Computed values

[r2SCAN+rVV10] NpY₃Tl₃S₈ (R-3m, rhombohedral): d_NN(Np–S) = 2.70 Å, d_NN(Y–S) = 2.74 Å, d_NN(Tl–S) = 3.22 Å
[a dielectric-dependent hybrid+SOC] β-AlIn0.5Ga0.5O3/β-Al0.5In0.5GaO3 on β-Al0.25In0.5Ga1.25O3(010) (remark: this method failed a lab check: barrier for holes): VBM of β-AlIn₀.₅Ga₀.₅O₃ relative to β-Al₀.₅In₀.₅GaO₃ = -0.217 eV